[r²SCAN] Rb2W3O9(TeO3) [P31c]: elastic stiffness constant C11 = 163 GPa, elastic stiffness constant C12 = 65.4 GPa, elastic stiffness constant C13 = 24.5 GPa, elastic stiffness constant C33 = 54.7 GPa, elastic stiffness constant C44 = 12.9 GPa, elastic stiffness constant C15 = 3.1 GPa
[r²SCAN] Ca2RhF8 [C2/m, #12]: elastic stiffness constant C11 = 140 GPa, elastic stiffness constant C12 = 25.2 GPa, elastic stiffness constant C13 = 61.3 GPa, elastic stiffness constant C22 = 129 GPa, elastic stiffness constant C23 = 40.1 GPa, elastic stiffness constant C33 = 129 GPa
[r²SCAN] Y5Si3 [P6_3/mcm, #193]: elastic stiffness constant C11 = 170 GPa, elastic stiffness constant C12 = 40.2 GPa, elastic stiffness constant C13 = 35.3 GPa, elastic stiffness constant C33 = 123 GPa, elastic stiffness constant C44 = 52.0 GPa
[r²SCAN] AuIn2Ga [R3m, #160]: elastic stiffness constant C11 = 76.1 GPa, elastic stiffness constant C12 = 49.7 GPa, elastic stiffness constant C13 = 46.6 GPa, elastic stiffness constant C33 = 71.7 GPa, elastic stiffness constant C44 = 7.0 GPa, elastic stiffness constant C14 = -4.1 GPa
[r²SCAN] MgAg4P2 [R-3m] (remark: elastically unstable): elastic stiffness constant C11 = 99.0 GPa, elastic stiffness constant C12 = 127 GPa, elastic stiffness constant C13 = 59.4 GPa, elastic stiffness constant C33 = 86.8 GPa, elastic stiffness constant C44 = 8.4 GPa, elastic stiffness constant C14 = -7.5 GPa
[r²SCAN] GeB3 [Imma]: elastic stiffness constant C44 = 116 GPa, elastic stiffness constant C55 = 137 GPa, elastic stiffness constant C66 = 129 GPa
[r²SCAN] SrAu2In5 [Immm, #71]: elastic stiffness constant C44 = 22.2 GPa, elastic stiffness constant C55 = 13.7 GPa, elastic stiffness constant C66 = 25.2 GPa
[r²SCAN] RuPt2Al4 [R-3m, #166]: elastic stiffness constant C11 = 315 GPa, elastic stiffness constant C12 = 117 GPa, elastic stiffness constant C13 = 112 GPa, elastic stiffness constant C33 = 309 GPa, elastic stiffness constant C44 = 88.4 GPa, elastic stiffness constant C14 = -3.8 GPa
[r²SCAN] Sc4Co3 [R-3m, #166]: elastic stiffness constant C11 = 140 GPa, elastic stiffness constant C12 = 43.6 GPa, elastic stiffness constant C13 = 54.9 GPa, elastic stiffness constant C33 = 119 GPa, elastic stiffness constant C44 = 64.5 GPa, elastic stiffness constant C14 = 24.6 GPa
[r²SCAN] Cu2HfSe3 [C2/m, #12]: elastic stiffness constant C46 = 1.3 GPa
[r²SCAN] HZO (HfZrO4) [P-1, #2]: elastic stiffness constant C45 = -1.4 GPa, elastic stiffness constant C46 = 10.3 GPa, elastic stiffness constant C56 = 1.4 GPa
[r²SCAN] Mn2FePd8 [C2/m, #12]: elastic stiffness constant C46 = 0.9 GPa
[r²SCAN] YBi2O4I [P4/mmm]: elastic stiffness constant C11 = 167 GPa, elastic stiffness constant C12 = 82.7 GPa, elastic stiffness constant C13 = 33.2 GPa, elastic stiffness constant C33 = 84.4 GPa, elastic stiffness constant C44 = 27.7 GPa, elastic stiffness constant C66 = 82.0 GPa
[r²SCAN] YbPtAl [Pnma, #62]: elastic stiffness constant C44 = 61.5 GPa, elastic stiffness constant C55 = 37.2 GPa, elastic stiffness constant C66 = 32.1 GPa
[r²SCAN] LiCd4Ge5O14(OH) [P-1, #2]: elastic stiffness constant C44 = 47.3 GPa, elastic stiffness constant C55 = 30.3 GPa, elastic stiffness constant C66 = 25.0 GPa, elastic stiffness constant C14 = 4.4 GPa, elastic stiffness constant C15 = 1.5 GPa, elastic stiffness constant C16 = 7.3 GPa
[r2SCAN+U and HSE06] CoTiV4O12 [C2]: elastic stiffness constant C11 = 107 GPa, elastic stiffness constant C12 = 57.0 GPa, elastic stiffness constant C13 = 31.9 GPa, elastic stiffness constant C22 = 109 GPa, elastic stiffness constant C23 = 31.3 GPa, elastic stiffness constant C33 = 91.2 GPa